Computed values

Calculations on tetragonal CuMgSiPN4 [I-4] with r²SCAN yield a cell volume V of 160.8 Å³, a number of atoms in the cell of 16 and a volume per atom of 10.05 Å³. Calculations on tetragonal NaAlGe [P4/nmm] with PET-MAD-S 1.6 (machine-learned potential) yield a unit cell volume of 125.7 Å³, a number of formula units Z of 2 and a volume per atom of 20.94 Å³. With r²SCAN, we obtain for tetragonal aluminium tetraoxycarbide [I-4] a unit-cell volume of 210.1 Å³, a number of formula units Z of 2 and a volume per atom of 11.67 Å³. Calculations on monoclinic TiTaNbN3 [C2/c] with r²SCAN yield a volume of the unit cell of 248.4 Å³ and a number of formula units Z of 4. With r²SCAN, we obtain for tetragonal selenious anhydride [P41212] a unit cell volume of 172.5 Å³ and a number of formula units Z of 4. With HSE06+D3, we obtain for CuMnRhO4 [Imma] a unit-cell volume of 287.8 Å³ and a number of atoms in the cell of 28. Calculations on tetragonal Li2BiVO6 [P4/m] with r²SCAN yield a unit cell volume of 111.1 Å³, a number of atoms in the cell of 10 and a volume per atom of 11.11 Å³. With r²SCAN, we obtain for tetragonal MgZr3 [P4/mmm] a unit cell volume of 92.68 Å³ and a number of atoms in the cell of 4. Calculations on monoclinic tin(IV) oxide [Cc] with PBEsol yield a unit-cell volume (Z = 8) of 530.6 Å³. With r2SCAN+rVV10, we obtain for monoclinic GaP3N6 [P21] a unit-cell volume of 216.2 Å³, a number of atoms in the cell of 20 and a volume per atom of 10.81 Å³. With PBEsol, we obtain for monoclinic GaInAsSb [C2/m] a cell volume V of 179.7 Å³ and a number of formula units Z of 2. With rev-vdW-DF2, we obtain for monoclinic hafnium trisulphide [P21/m] a cell volume V (8 atoms) of 163.3 Å³ and a volume per atom of 20.42 Å³. With MACE-MPA-0 (machine-learned potential), we obtain for rhombohedral Li2NbBiS6 [R-3] (remark: doubtful: it relaxed to a cell whose proportions differ from the given one's by over 8%) a volume of the conventional unit cell (hexagonal axes, 30 atoms) of 628.8 Å³ and a volume per atom of 20.96 Å³. Calculations on Heusler TiRu2Al [Fm-3m] with r²SCAN yield a conventional cell volume (Z = 4) of 221.7 Å³ and a volume per atom of 13.86 Å³. With rigid-ion Morse (force field), we obtain for tetragonal Zr3GeO8 [I-42m] a unit-cell volume (24 atoms) of 265.9 Å³. With r2SCAN+rVV10, we obtain for rhombohedral diboron trioxide [R-3c] a volume of the conventional unit cell (hexagonal axes) of 289.5 Å³ and a number of formula units Z of 6. Calculations on monoclinic ordered Sr0.5Ca0.5I2 [P2/m] with MACE-MPA-0+D3(BJ) (machine-learned potential) yield a volume of the unit cell of 254.2 Å³ and a number of atoms in the cell of 6. Calculations on trigonal Pb4Bi [P-3m1] with PET-OMat-S (machine-learned potential) yield a unit cell volume (5 atoms) of 161.6 Å³. With MACE-MPA-0 (machine-learned potential), we obtain for rhombohedral Zr6AlN [R-3] a cell volume (hexagonal axes) of 471.8 Å³ and a number of atoms in the cell of 24. Calculations on rhombohedral KRhS2 [R3m] with PET-OMAD-S (machine-learned potential) yield a unit cell volume (hexagonal axes, Z = 3) of 234.3 Å³ and a volume per atom of 19.53 Å³. Calculations on hexagonal NbCoP [P-62m] with SOGGA yield a volume of the unit cell (Z = 3) of 111.5 Å³. With r²SCAN, we obtain for Ta3NbC4 [R-3m] a unit cell volume (hexagonal axes) of 267.6 Å³ and a number of formula units Z of 3. With r2SCAN+rVV10, we obtain for Hg2In4Sn2SeS11 [C2/m] a volume of the unit cell of 1922 Å³, a number of atoms in the cell of 80 and a volume per atom of 24.02 Å³. Calculations on tetragonal carborundum [P42/mnm] with PBEsol yield a unit cell volume of 86.27 Å³ and a number of formula units Z of 4. Calculations on Li31MnO8SeCl15 [Cm] with r²SCAN yield a unit cell volume of 1504 Å³ and a number of formula units Z of 2. Calculations on CuCrO4 [Cmcm] with r2SCAN+U yield a volume of the conventional unit cell of 282.0 Å³ and a number of atoms in the cell of 24. Calculations on monoclinic PbSnS2 [C2/m] with vdW-DF-cx yield a volume of the unit cell of 408.1 Å³, a number of atoms in the cell of 16 and a volume per atom of 25.50 Å³. With PBEsol, we obtain for tetragonal Sn4C3Ge [I-42m] a volume of the conventional unit cell (Z = 2) of 296.6 Å³. With OFR2, we obtain for orthorhombic SrCaMgPSb [Cmc21] a unit cell volume (20 atoms) of 557.6 Å³. With r²SCAN, we obtain for orthorhombic Cs2LiGaAs2 [Pmm2] a unit cell volume (Z = 1) of 190.8 Å³. Calculations on rhombohedral KCoCl3 [R-3c] with r2SCAN+U yield a volume of the unit cell (hexagonal axes) of 694.5 Å³ and a number of atoms in the cell of 30. With r2SCAN+U, we obtain for γ-iron(III) oxyhydroxide [Cmc21] a volume of the unit cell (16 atoms) of 149.6 Å³.